{"compound": "MoCuAl4", "space_group": "I4/mmm", "method": "PBEsol", "mean atomic volume [A^3/atom]": 17.3}
{"compound": "NiAu2Zn2", "space_group": "No. 12", "method": "r2SCAN", "formation energy from the elements [eV/atom]": -0.14}
{"compound": "PdAuGa2", "space_group": "No. 123", "method": "WC", "remark": "doubtful", "avg. Fermi velocity v_F [10⁵ m/s]": 9.496}
{"compound": "TlBiSe2", "space_group": "R-3m", "method": "r²SCAN+rVV10 and r²SCAN", "mean LO phonon frequency ω_LO [meV]": 18}